Q: What does vdW-DF-C09 give for Ca2IrRhO6 (space group C2/m) (remark: doubtful: it includes the strain energy of another functional's geometry)?
A: The energy of mixing ΔE_mix (reference states: CaIrO3 and CaRhO3, both in space group Cmcm) is -11.23 meV/atom.